First-principles data

Ti₄GeSi₃ [No. 11]
functional: r²SCAN with the coupling to phonons
electronic heat capacity coefficient γel (r2SCAN functional): 4.86 mJ/(mol K²)

TiNbC₂ [No. 166]
functional: r²SCAN with the coupling to phonons
electronic heat capacity coefficient γel (r2SCAN functional): 4.49 mJ/(mol K²)